Calculated properties

crystal & space group & theory & result \\
\hline
Ti$_4$CSb$_2$P & P-3m1 & r²SCAN & Fermi-level density of states g(E$_F$) in the presence of SOC 0.68 per eV per atom \\
Mo$_5$W$_4$Sc & P4/mmm & r²SCAN & Fermi-level density of states g(E$_F$) in the presence of SOC 0.53 per eV per atom \\
LaInSb2 & P4/mmm & r²SCAN+rVV10 & Fermi-level density of states g(E$_F$) in the presence of SOC 0.49 per eV per atom \\
Pt$_6$MnNb & P4/mmm & r²SCAN & Fermi-level density of states g(E$_F$) in the presence of SOC 0.48 per eV per atom; spin-orbit-corrected cohesive energy E$_{coh}$ 5.69 eV atom⁻¹ \\
Y4Ni4Bi3Sb5 & P-4m2 & r²SCAN & Fermi-level density of states g(E$_F$) in the presence of SOC 0.48 per eV per atom \\
Ca2Pd3Sn & R-3m & r²SCAN & Fermi-level density of states g(E$_F$) in the presence of SOC 0.26 per eV per atom \\
CrIrTe4 & C2/m & r²SCAN+rVV10 & Fermi-level density of states g(E$_F$) in the presence of SOC 0.56 per eV per atom \\
Sc$_4$Te$_4$Se & C2/m & r²SCAN+rVV10 & Fermi-level density of states g(E$_F$) in the presence of SOC 0.44 per eV per atom \\
Ca4Pt2In5 & P2/m & r²SCAN & Fermi-level density of states g(E$_F$) in the presence of SOC 0.48 per eV per atom \\
SnFe$_8$ & I4/mmm & r²SCAN & Fermi-level density of states g(E$_F$) in the presence of SOC 0.68 per eV per atom \\
Au$_5$AgMg$_3$ & P6$_3$/mcm & r²SCAN & Fermi-level density of states g(E$_F$) in the presence of SOC 0.32 per eV per atom \\
Sn$_2$Rh & I4/mcm & r²SCAN & Fermi-level density of states g(E$_F$) in the presence of SOC 0.39 per eV per atom \\
Sn$_4$ZnAu$_3$Sr$_2$ & P-4m2 & r²SCAN & Fermi-level density of states g(E$_F$) in the presence of SOC 0.34 per eV per atom \\
Pd$_4$HfMg$_2$Sc & R-3m & r²SCAN & Fermi-level density of states g(E$_F$) in the presence of SOC 0.59 per eV per atom \\
Mn$_{21}$W$_2$C$_6$ & Fm-3m & r²SCAN & Fermi-level density of states g(E$_F$) in the presence of SOC 0.42 per eV per atom; spin-orbit-corrected cohesive energy E$_{coh}$ 4.41 eV atom⁻¹ \\
Fe$_4$WGe & Imma & r²SCAN & Fermi-level density of states g(E$_F$) in the presence of SOC 0.50 per eV per atom \\
SnPdNi & P2$_1$/m & r²SCAN & Fermi-level density of states g(E$_F$) in the presence of SOC 0.42 per eV per atom \\
IrSmGe$_2$ & Immm & r²SCAN & Fermi-level density of states g(E$_F$) in the presence of SOC 0.32 per eV per atom \\
AgSb & P-1 & r²SCAN & Fermi-level density of states g(E$_F$) in the presence of SOC 0.33 per eV per atom \\
NiPtP & Pmn21 & r²SCAN & Fermi-level density of states g(E$_F$) in the presence of SOC 0.40 per eV per atom; spin-orbit-corrected cohesive energy E$_{coh}$ 4.79 eV atom⁻¹ \\
PtPdGe$_2$ & P-3m1 & r²SCAN & Fermi-level density of states g(E$_F$) in the presence of SOC 0.44 per eV per atom \\
Y2PtGe2 & C2/m & r²SCAN & Fermi-level density of states g(E$_F$) in the presence of SOC 0.53 per eV per atom \\
LiLaTl2 & Fm-3m & r²SCAN & Fermi-level density of states g(E$_F$) in the presence of SOC 0.24 per eV per atom \\
Bi12ZnO20 & I23 & r²SCAN & Fermi-level density of states g(E$_F$) in the presence of SOC 0.52 per eV per atom \\
Y$_2$CaSb$_2$ & P4/mbm & r²SCAN+rVV10 & Fermi-level density of states g(E$_F$) in the presence of SOC 0.25 per eV per atom \\
Ta5Nb6Mo & Cmmm & r²SCAN & Fermi-level density of states g(E$_F$) in the presence of SOC 1.29 per eV per atom \\
AlAu & Pnma & r²SCAN & Fermi-level density of states g(E$_F$) in the presence of SOC 0.24 per eV per atom \\
AuCo$_5$S$_8$ & F-43m & r²SCAN & Fermi-level density of states g(E$_F$) in the presence of SOC 0.30 per eV per atom \\
PtAg$_2$I$_5$ & Cm & r²SCAN+rVV10 & Fermi-level density of states g(E$_F$) in the presence of SOC 0.14 per eV per atom \\
ZnPtRhMn & F-43m & r²SCAN & Fermi-level density of states g(E$_F$) in the presence of SOC 0.37 per eV per atom; spin-orbit-corrected cohesive energy E$_{coh}$ 4.35 eV atom⁻¹ \\
AlAuBa & P4/nmm & r²SCAN & Fermi-level density of states g(E$_F$) in the presence of SOC 0.56 per eV per atom \\
MnPbAg$_2$Br$_8$ & P2/m & r²SCAN+U+rVV10 & Fermi-level density of states g(E$_F$) in the presence of SOC 0.57 per eV per atom \\